Computed values

Within MS2, AlB2-type chromium diboride (P6/mmm, no. 191) is found to have a volume of the unit cell (Z = 1) of 23.16 Å³.
Li3PSe3S (Cm) was studied in PBEsol, where its unit cell volume (16 atoms) equals 344.7 Å³ and its volume per atom equals 21.54 Å³.
Ca7Pb2Ge7F48 (P1, no. 1) was studied in r2SCAN, where its unit cell volume (64 atoms) equals 933.1 Å³.
Within PBEsol, Sn2Ge3STe4 (Cm, no. 8) is found to have a unit cell volume of 531.9 Å³ and a number of formula units Z of 2.